Computed values

When Ni3TaSe4 (P-43m, No. 215) is calculated with r2SCAN, the closest Ni–Se contact distance is 2.41 Å and the closest Ta–Se contact distance is 2.44 Å.
When Au2Pt15La2 (R-3m, No. 166) is calculated with r2SCAN, the plasma frequency is 3.44 eV, the Fermi-surface rms average of vF is 3.52 ×10⁵ m/s, the electrical resistivity times electron MFP is 16.2 ×10⁻¹⁶ Ω m², the lowest free-carrier plasma energy is 3.26 eV, the maximum plasma frequency is 3.78 eV and the electrical resistivity times electron mean free path (ρ·λ) for transport along the best axis is 13.5 ×10⁻¹⁶ Ω m².
When Mo5Ta7 (Cmmm, No. 65) is calculated with r2SCAN, the bulk modulus B0 is 230 GPa.
We ran r2SCAN+rVV10 with HSE06 band edges on orthorhombic Rb2PtS2(001) on an orthorhombic Ca2Ge(001) substrate and found that its VBM of the film relative to the substrate is -1.86 eV and its CBM of the film relative to the substrate is -0.15 eV.
We ran r2SCAN+rVV10 on non-crystalline Ge24Te44S32 (remark: a learned potential made the glass; the alloy has partly unmixed) and found that its mean Born effective charge of germanium is 2.61 e, its mean Born effective charge of sulfur is -1.72 e and its mean Born effective charge of tellurium is -0.20 e.
When the (010) surface of Sr(N3)2 (Fddd) (ending in 2 N over SrN2, from the bulk band edges) is calculated with HSE06, the surface ionization potential (IP) is 6.7 eV.
We ran r2SCAN on KCdIn6 (P4/mmm) and found that its bandwidth of hyperbolic dispersion is 0.00 eV and its mean interband ε″ (800–2500 nm) is 53.
When manganese on the zinc site in orthorhombic ZnCu2SiS4 is calculated with r2SCAN with HSE06 band edges, the number of unpaired electrons per defect of charge 0 is 5.
We ran r2SCAN on Mo2SbS2 (P2_1/m, No. 11) and found that its shear modulus is 53 GPa and its modulus of elasticity in tension is 133 GPa.
When CsAgSe (Cmcm) is calculated with r2SCAN+rVV10, the ΔEf is -0.8 eV/atom.
When holes in Ca4Se3S (P4/mmm) is calculated with HSE06 + SOC, the largest ratio of power factor to scattering time at 300 K is 5.5 ×10¹⁰ W/(m K² s), the largest ratio of power factor to scattering time at 600 K is 13 ×10¹⁰ W/(m K² s) and the largest ratio of power factor to scattering time at 900 K is 22 ×10¹⁰ W/(m K² s).
When CsSCN (Pnma, No. 62) is calculated with r2SCAN+rVV10, the √⟨u²⟩ per Cartesian component for Cs at 298 K is 0.186 Å, the √⟨u²⟩ per Cartesian component for C at 298 K is 0.175 Å, the √⟨u²⟩ per Cartesian component for N at 298 K is 0.203 Å and the √⟨u²⟩ per Cartesian component for S at 298 K is 0.203 Å.